DFT results

r2SCAN gives high-temperature clinoenstatite (MgSiO3) (C2/c, No. 15) a dE_g/dP of 41.2 meV/GPa, a theoretical hydrostatic deformation potential of the gap (dE_g/dlnV) of -4.85 eV, a theoretical dE_g^dir/d ln V of -5.16 eV and a bulk modulus B of 118 GPa. Experiment gives it a bulk modulus of 104 GPa (clinoenstatite HP-C2/c, high-pressure phase).

r2SCAN predicts that CaBiO2Cl (P21/m) has a dE_g/dP of -32.0 meV/GPa, a theoretical hydrostatic deformation potential of the gap (dE_g/dlnV) of 1.47 eV, a theoretical dE_g^dir/d ln V of -1.24 eV and a bulk modulus B of 46.0 GPa.

r2SCAN+rVV10 predicts that monoclinic C12H10AgN3O5 (C2, No. 5) has a dE_g/dP of -125 meV/GPa, a theoretical hydrostatic deformation potential of the gap (dE_g/dlnV) of 1.84 eV, a theoretical dE_g^dir/d ln V of 1.85 eV and a bulk modulus B of 14.8 GPa.